First-principles data

formula & space group & theory & result \\
\hline
lithium potassium sulfate & P6₃ & r2SCAN meta-GGA & electron mass (in the ab plane) 0.60 m_e; electron mass (along c) 0.65 m_e \\
ZnGe₂Cl₆ & C2/c & r2SCAN+rVV10 & electron mass (at 2° from c) 0.34 m_e; electron mass (at 2° from the normal to the bc plane) 2.6 m_e; electron mass (along b) 5.2 m_e \\
Sr4MnRe2O12 & R-3m & r2SCAN+U & electron mass (in the ab plane) 1.6 m_e; electron mass (along c) 4.5 m_e \\
Er₂NdNa₃Se₆ & C2/m & r2SCAN+rVV10 & electron mass (along a) 0.44 m_e; electron mass (along b) 0.45 m_e; electron mass (normal to the ab plane) 0.66 m_e \\
HfZnCs₂S₄ & Fddd & r2SCAN+rVV10 & electron mass (along a) 0.92 m_e; electron mass (along b) 1.0 m_e; electron mass (along c) 1.9 m_e \\
FeKAs & P4/nmm & r2SCAN+rVV10 & electron mass (in the ab plane) 0.69 m_e; electron mass (along c) 5.8 m_e \\
K3ZnB5O10 & P21/c & r2SCAN meta-GGA & electron mass (at 2° from c) 0.54 m_e; electron mass (across that direction) 0.60 m_e \\
C₁₁H₉ClN₄OS₂ & P1̄ & r2SCAN+rVV10 & electron mass (along c) 3.9 m_e \\
CsLiBr2 & P4/nmm & r2SCAN+rVV10 & electron mass (in the ab plane) 0.36 m_e; electron mass (along c) 0.38 m_e \\
AlCrP & I4mm & r2SCAN meta-GGA & electron mass (in the ab plane) 0.63 m_e; electron mass (along c) 0.61 m_e \\
MnBaCl₄ & I4₁/amd & r2SCAN+U+rVV10 & electron mass (in the ab plane) 3.4 m_e; electron mass (along c) 2.1 m_e \\
CoCuTl₂O₄ & Fddd & r2SCAN+U+rVV10 & electron mass (along a) 0.60 m_e; electron mass (along c) 2.4 m_e; electron mass (along b) 2.5 m_e \\